TaCoRuIn (#216) by r2SCAN + SOC → anisotropy constant K -0.50 MJ/m³, E$_{MCA}$ -0.19 meV per magnetic atom
trigonal CsNaSeF6 (No. 149), +2% biaxial strain in the (0001) plane, other dimensions held by r2SCAN meta-GGA → average nearest-neighbour interatomic distance 2.118 Å, min. Cs–1NN distance 3.052 Å, longest Cs–X distance (X = first-shell neighbor) 3.052 Å
Hf(HPO3)2 (P-3m1) by HSE06 hybrid DFT → calculated minimum vertical gap between the valence and conduction bands 6.71 eV, calculated E$_{gap}$ with SO coupling 6.68 eV, calculated lowest direct bandgap including spin-orbit interaction 6.68 eV
Nb$_3$NiAl$_2$N (#227) by r2SCAN meta-GGA → volume-normalized absorption cross section of a small nanosphere in water (400–700 nm) 14 μm²/μm³, volume-normalized absorption cross section of a small nanosphere in water (700–1350 nm) 4.8 μm²/μm³
beta-sodium metagallate by r2SCAN meta-GGA (remark: signs depend on the cell's orientation) → electronic part of the linear electro-optic coefficient r$_{33}$ 0.09 pm/V, electronic part of the linear electro-optic coefficient r$_{23}$ 0.05 pm/V, electronic part of the linear electro-optic coefficient r$_{42}$ 0.05 pm/V, electronic part of the linear electro-optic coefficient r$_{51}$ 0.09 pm/V, electronic part of the linear electro-optic coefficient r$_{13}$ 0.09 pm/V
AgTi2(PO4)3 (R-3c) by r2SCAN meta-GGA → Ag RMS displacement per axis at 0 K 0.064 Å, Ti RMS displacement per axis at 0 K 0.039 Å, P RMS displacement per axis at 0 K 0.040 Å, O RMS displacement per axis at 0 K 0.063 Å
normal spinel magnesium aluminium oxide, -0.5% biaxial strain in the (110) plane by HSE06 hybrid DFT → calculated direct band gap 7.255 eV, hole effective mass m$_h$* harmonically averaged over directions 2.208 m0, strain energy per atom 0.706 meV atom⁻¹, mean in-plane stress σ$_∥$ (positive = tensile) -2.133 GPa
Ti$_2$Ag$_3$ (#139) by r2SCAN meta-GGA → unit-cell parameter a 3.399 Å, unit-cell edge length c 14.87 Å, calculated density 8.107 g cm⁻³, average nearest-neighbour interatomic distance 2.825 Å, min. Ag–1NN distance 2.824 Å, longest Ag–X distance (X = first-shell neighbor) 2.979 Å
Sr5Bi2OSe (P4/mmm) by r2SCAN meta-GGA → bulk modulus K 41 GPa
(1 0 0) CaGd$_2$ThAs$_4$ surface (#139) by r2SCAN meta-GGA → surface IP 4.12 eV
Ti6IrZn5 (Cmmm) by r2SCAN meta-GGA → second-order elastic constant C$_{44}$ 96.4 GPa, second-order elastic constant C$_{55}$ 101 GPa, second-order elastic constant C$_{66}$ 14.3 GPa
LaCrSeO$_6$ (#163) by r2SCAN + SOC → anisotropy constant K 0.059 MJ/m³, E$_{MCA}$ 0.042 meV per magnetic atom
RbCuH2F8 (C2/m) by HSE06 hybrid DFT → calculated band gap E$_g$ 2.64 eV
YRh$_4$B$_4$ (#86) by r2SCAN meta-GGA → E$_{form}$ -0.65 eV per atom
ZnNiSiO$_4$ (#63) by r2SCAN+U → largest on-site spin moment (sphere-integrated) 1.73 Bohr magnetons, altermagnetic stabilisation energy, min E$_{other}$ − min E$_{AM}$ -3.4 meV per magnetic atom
MoMn$_3$C (#123) by r2SCAN meta-GGA → maximum on-site magnetic moment 4.05 Bohr magnetons, J$_s$ 0.54 T, magnitude of the spin polarization at the Fermi level 70 %, energy advantage of parallel spin alignment over the best alternative arrangement -278 meV per magnetic atom